First-principles data

Q: What does DFT-PBEsol give for Ag2ZnGe (F-43m)?
A: The DOS near E$_F$ (about ±0.2 eV) is 0.389 states/eV per atom and the ⟨v$_F$⟩ is 8.238 10⁵ m/s.

Q: What does rev-vdW-DF2 give for the (11$\bar{2}$0) face of AlB2-type TaB$_2$ (P6/mmm) (d$_{slab}$ = 7.7 Å)?
A: The DOS near E$_F$ (about ±0.2 eV) is 0.239 states/eV per atom.